Simulation summary

1. Be₃O₅Si [P-1]: harmonic phonons in HSE06 (as a correction to r2SCAN's) highest phonon at Γ without the LO shift by HSE06 1128 cm⁻¹, lowest optical phonon at Γ (negative if imaginary) by HSE06 140 cm⁻¹, lowest phonon among the waves that double the cell (negative if imaginary) by HSE06 62 cm⁻¹, highest phonon by HSE06 1188 cm⁻¹